crystal	symmetry	functional	result
F6 Li1 Na1 Pb1	P-31c, No. 163	r2SCAN with spin–orbit coupling	VB spin splitting 0.00 meV; α (VB spin splitting) 0.00 eV Å; conduction-band spin splitting 0.00 meV; conduction-band spin-splitting constant α 0.00 eV Å
Ga2 O6 Si1 Sr1	C2/c, No. 15	r2SCAN with spin–orbit coupling	VB spin splitting 0.00 meV; α (VB spin splitting) 0.00 eV Å; conduction-band spin splitting 0.00 meV; conduction-band spin-splitting constant α 0.00 eV Å
ordered Cs1.5Na0.5Se	Ibam, No. 72	r2SCAN with spin–orbit coupling	VB spin splitting 0.00 meV; α (VB spin splitting) 0.00 eV Å; conduction-band spin splitting 0.00 meV; conduction-band spin-splitting constant α 0.00 eV Å
Pa2SeBr8	C2/m	r2SCAN with spin–orbit coupling	VB spin splitting 0.00 meV; α (VB spin splitting) 0.00 eV Å; conduction-band spin splitting 0.00 meV; conduction-band spin-splitting constant α 0.00 eV Å
C15H14FeO4	Cc, No. 9	r2SCAN with spin–orbit coupling	VB spin splitting 1 meV; conduction-band spin splitting 2 meV
Cl2 Hg1 Sb2 Se2	C2/m, No. 12	r2SCAN with spin–orbit coupling	VB spin splitting 0.00 meV; α (VB spin splitting) 0.00 eV Å; conduction-band spin splitting 0.00 meV; conduction-band spin-splitting constant α 0.00 eV Å
F3 Ge1 In1	Cm, No. 8	r2SCAN with spin–orbit coupling	VB spin splitting 0.00 meV; conduction-band spin splitting 0.00 meV; conduction-band spin-splitting constant α 0.09 eV Å
Cu1 S7 Sn1 Y3	P63, No. 173	r2SCAN with spin–orbit coupling	VB spin splitting 33 meV; conduction-band spin splitting 1 meV
Ag4ScF7	C2/m	r2SCAN with spin–orbit coupling	VB spin splitting 0.00 meV; α (VB spin splitting) 0.00 eV Å; conduction-band spin splitting 0.00 meV; conduction-band spin-splitting constant α 0.00 eV Å
Ag2 Br8 Ge3	C2/m, No. 12	r2SCAN with spin–orbit coupling	VB spin splitting 0.00 meV; α (VB spin splitting) 0.00 eV Å; conduction-band spin splitting 0.00 meV; conduction-band spin-splitting constant α 0.00 eV Å
As1 Ba1 Rb1 Se4	P21/m, No. 11	r2SCAN with spin–orbit coupling	VB spin splitting 0.00 meV; α (VB spin splitting) 0.00 eV Å; conduction-band spin splitting 0.00 meV; conduction-band spin-splitting constant α 0.00 eV Å
Li3 S2 Se2 V1	Cmm2, No. 35	r2SCAN with spin–orbit coupling	VB spin splitting 6 meV; α (VB spin splitting) 0.11 eV Å; conduction-band spin splitting 0.00 meV
C5H4AgN2O6Re	P21/c, No. 14	r2SCAN with spin–orbit coupling	VB spin splitting 0.00 meV; α (VB spin splitting) 0.00 eV Å; conduction-band spin splitting 0.00 meV; conduction-band spin-splitting constant α 0.00 eV Å
LaBO3	P-1	r2SCAN with spin–orbit coupling	VB spin splitting 0.00 meV; α (VB spin splitting) 0.00 eV Å; conduction-band spin splitting 0.00 meV; conduction-band spin-splitting constant α 0.00 eV Å
Au1 Ba2 O6 Sc1	R-3m, No. 166	r2SCAN with spin–orbit coupling	VB spin splitting 0.00 meV; α (VB spin splitting) 0.00 eV Å; conduction-band spin splitting 0.00 meV; conduction-band spin-splitting constant α 0.00 eV Å